| compound | space group | method | γ_el [mJ/(mol K²)] |
|---|---|---|---|
| hexagonal TaTiB4 (tantalum titanium boride) | P6/mmm, hexagonal | PBEsol+DMFT | 3.468 |
| orthorhombic ordered Hf0.5Zr0.5NbSn | Fmm2, orthorhombic | PBEsol+DMFT | 4.536 |
| tetragonal CoYBN | P4/nmm, tetragonal | PBEsol+DMFT | 3.096 |
| rhombohedral YZr2Co4Zn intermetallic | R-3m, rhombohedral | PBEsol+DMFT | 34.112 |